Task: estimate the DFT-r2SCAN result for Li2NiV3O10 [Pm] (remark: another spin order may be lower).
Answer: total moment μ_tot 3.01 μB per formula unit